When Sc<sub>2</sub>TeSe<sub>2</sub> (Immm, no. 71) is calculated with PBEsol, with HSE06's band energies, the hole transport lifetime τ<sub>tr</sub> is 44 fs, the mobility of holes along the most favourable axis, computed using full matrix elements is 440 cm2/V·s, the p-type Seebeck coefficient magnitude predicted by that model for 10¹⁸ carriers/cm³ is 280 μV/K, the hole density-of-states effective mass (HSE06 bands) is 0.26 m₀, the weighted electron mobility μ(m*<sub>DOS</sub>/m<sub>e</sub>)^(3/2) is 110 cm2/V·s and the μ(m*<sub>DOS</sub>/m<sub>0</sub>)^(3/2) for holes is 40 cm2/V·s.

When YAgTe<sub>2</sub> (P-42<sub>1</sub>m, no. 113) is calculated with PBEsol, with HSE06's band energies, the hole transport lifetime τ<sub>tr</sub> is 27 fs, the hole mobility μ<sub>h</sub> along the tetragonal, trigonal or hexagonal c axis is 93 cm2/V·s, the mobility of holes along the most favourable axis, computed using full matrix elements is 120 cm2/V·s, the p-type Seebeck coefficient magnitude predicted by that model for 10¹⁸ carriers/cm³ is 400 μV/K, the hole density-of-states effective mass (HSE06 bands) is 0.43 m₀ and the electron mobility perpendicular to the c axis in a tetragonal, trigonal or hexagonal crystal is 56 cm2/V·s.